## SrCl2 (Pnma)
PBE results
volume of the conventional unit cell: 372.8 Å³
number of atoms in the cell: 12

## InGa5P3As3 (P31m)
PET-OMat-S (machine-learned potential) results
unit-cell volume (12 atoms): 278.3 Å³
volume per atom: 23.19 Å³

## Bi2Ca5O2 (P4/mmm)
SCAN results
unit cell volume (9 atoms): 215.6 Å³
volume per atom: 23.95 Å³

## HgCdBe2Te4 (I-4)
r2SCAN results
volume of the unit cell: 450.7 Å³
number of formula units Z: 2
volume per atom: 28.17 Å³

## Fe6ScGe6 (P6/mmm)
r2SCAN results
remark: not the ground state
volume of the unit cell: 180.2 Å³
number of atoms in the cell: 13

## BiMg2N (R-3m)
r2SCAN results
conventional cell volume (hexagonal axes, 12 atoms): 210.2 Å³

## AlGaAs2 (P3m1)
r2SCAN+D4 results
volume of the unit cell: 90.31 Å³
number of formula units Z: 1

## CoCu2Al2 (I4mm)
PBEsol results
cell volume (Z = 2): 120.8 Å³

## Zn2Pt2Ca3P4 (P-3m1)
r2SCAN results
cell volume V: 215.2 Å³
number of formula units Z: 1

## Ga2Au2HfLa (P-6m2)
r2SCAN results
volume of the conventional unit cell (6 atoms): 125.2 Å³

## ScBa2SbO6 (Fm-3m)
r2SCAN results
volume of the conventional unit cell: 555.6 Å³
number of formula units Z: 4
volume per atom: 13.89 Å³

## SrIn2O4 (strontium indium oxide) (I4/mmm)
MACE-MPA-0+D3(BJ) (machine-learned potential) results
unit cell volume: 195.6 Å³
number of formula units Z: 2